First-principles data

r²SCAN and r²SCAN+rVV10 predicts that rhombohedral HgCd<sub>4</sub>S<sub>5</sub> [R3m, no. 160] (remark: signs depend on the cell's orientation) has a r22 (electronic contribution) of 2.76 pm/V, a r33 (electronic contribution) of -2.89 pm/V, a r13 (electronic contribution) of 1.52 pm/V and a r51 (electronic contribution) of 1.58 pm/V.
r²SCAN+rVV10 gives NaBiTeS [R3m] a m<sub>e</sub>* (∥ ab) of 0.15 m_e and a conduction-band effective mass along c of 1.4 m_e.